DFT results

[r2SCAN+rVV10] NaSr2InCl6 [R3]: E_above_hull = 82 meV/atom, energy of cohesion = 3.86 eV per atom, ρ = 2.85 g/cc
[r2SCAN+U] V6O11F [P1]: E_above_hull = 7 meV/atom, ρ = 4.59 g/cc
[r2SCAN+U] CaNiNpO6 [C2/c]: E_above_hull = 136 meV/atom, ρ = 6.05 g/cc
[DFT (r2SCAN)] Ca4P6N12S [I-43m]: E_above_hull = 1 meV/atom, energy of cohesion = 5.04 eV per atom, ρ = 2.79 g/cc
[DFT (r2SCAN)] Ba10LaBi9O30 [P-1]: E_above_hull = 0.0 meV/atom, energy of cohesion = 4.72 eV per atom, ρ = 7.72 g/cc, formation enthalpy with spin-orbit coupling = -2.030 eV per atom
[DFT (r2SCAN)] Sr2NiH6 [Cmce]: E_above_hull = 0.0 meV/atom, energy of cohesion = 3.01 eV per atom, ρ = 3.95 g/cc
[DFT (r2SCAN)] KEuCr2O8 [C2/m]: E_above_hull = 1 meV/atom, energy of cohesion = 4.97 eV per atom, ρ = 3.35 g/cc
[r2SCAN+rVV10] Na2AgCeBr8 [P-1]: E_above_hull = 36 meV/atom, energy of cohesion = 3.17 eV per atom, ρ = 4.20 g/cc